Simulation summary

Nb3W2B6 in Cmmm by r²SCAN => Fermi-level density of states g(E_F) in the presence of SOC 0.34 per eV per atom, E_coh with spin-orbit coupling 7.15 eV atom⁻¹